Calculated properties

| Formula | Symmetry | Functional | CBM effective mass [m_e] |
|---|---|---|---|
| LiNbIrTl | F-43m | TASK | 0.34 |